Calculated properties

PET-OMAD-S+D3(BJ) (machine-learned potential) predicts that AlIn4As5 [#160] has a unit-cell volume (hexagonal axes) of 788.9 Å³ and a number of formula units Z of 3.
r2SCAN gives Ni3Dy2P3O [#129] a cell volume of 255.4 Å³ and a number of atoms in the cell of 18.
r2SCAN predicts that La2Si3 [#2] has a unit cell volume (20 atoms) of 483.2 Å³ and a volume per atom of 24.16 Å³.
r2SCAN+rVV10 gives GaNi3P3 [#38] a volume of the conventional unit cell (28 atoms) of 405.4 Å³ and a volume per atom of 14.48 Å³.
r2SCAN gives BaSrAu4 [C2/m] a unit-cell volume of 322.8 Å³ and a number of formula units Z of 2.
rMS-RPBEl gives W5Nb4 [#164] a unit cell volume of 149.2 Å³ and a number of formula units Z of 1.
PBEsol predicts that La5PdSn2 [I4/mmm] has a unit cell volume (16 atoms) of 447.2 Å³.
r2SCAN+U+rVV10 gives NiO2 [#186] a conventional cell volume of 57.84 Å³ and a number of formula units Z of 2.
r2SCAN gives MgCdO2 [Pmmn] a volume of the conventional unit cell of 90.45 Å³, a number of formula units Z of 2 and a volume per atom of 11.31 Å³.
r2SCAN predicts that Y5Ru2Ge [I4/mcm] has a conventional cell volume of 778.2 Å³ and a number of formula units Z of 4.
PBEsol predicts that ScTaO4 [Pnc2] has a unit-cell volume (12 atoms) of 138.5 Å³.
vdW-DF-cx gives CsSi3BP4 [#12] a volume of the unit cell (36 atoms) of 815.0 Å³.
r2SCAN gives TbIr2Ge2 [P4/nmm] a volume of the unit cell of 177.3 Å³ and a number of atoms in the cell of 10.
r2SCAN gives CsC8 [#191] a unit cell volume (Z = 1) of 128.3 Å³ and a volume per atom of 14.26 Å³.
PET-OMAD-S (machine-learned potential) gives AlSc2YN4 [#10] a unit cell volume (8 atoms) of 90.92 Å³.
r2SCAN predicts that Bi3Ba4NaO12 [#229] has a unit cell volume of 627.2 Å³ and a number of formula units Z of 2.
PET-MAD-S 1.6+D3(BJ) (machine-learned potential) gives AlB3P4 [#44] (remark: doubtful: it relaxed to a cell whose proportions differ from the given one's by over 8%) a conventional cell volume (16 atoms) of 287.4 Å³.
r2SCAN+rVV10 gives GeSi2 [#119] a unit cell volume of 249.4 Å³ and a number of formula units Z of 4.
PBEsol gives Sc2InYN4 [Cmmm] a unit cell volume (16 atoms) of 197.3 Å³.
r2SCAN gives Cu3Au-type AuAg3 a unit cell volume (Z = 1) of 69.36 Å³ and a volume per atom of 17.34 Å³.
PBEsol predicts that SnCe3S8 [#221] has a cell volume of 269.7 Å³ and a number of formula units Z of 1.
r2SCAN predicts that Ba5Sb2OTe [#123] has a volume of the unit cell of 349.0 Å³ and a number of atoms in the cell of 9.
PBEsol gives PdTa8 [#139] a unit cell volume (Z = 2) of 311.2 Å³.
revPBE predicts that rock-salt RbH [Fm-3m] has a cell volume of 237.7 Å³ and a number of formula units Z of 4.